Simulation summary

BaAg2In5 [Immm, orthorhombic]; r2SCAN; conventional cell volume (Z = 2): 415.5 Å³
LaCu3Ga4O12 [Im-3, cubic]; r2SCAN; conventional cell volume (40 atoms): 396.8 Å³; volume per atom: 9.920 Å³